{"compound": "L12 AuPd3", "method": "EAM (force field)", "volume of the unit cell [Å³]": 61.09, "number of formula units Z": 1}
{"compound": "Sc3In5", "space_group": "Cmmm", "method": "DFT (r2SCAN)", "cell volume (16 atoms) [Å³]": 360.0, "volume per atom [Å³]": 22.50}
{"compound": "TlHF2", "space_group": "No. 12", "method": "WC", "unit cell volume [Å³]": 153.3, "number of atoms in the cell": 8}
{"compound": "ScIrCoGa", "space_group": "No. 216", "method": "hybrid DFT (HSE06)", "unit cell volume (16 atoms) [Å³]": 225.5}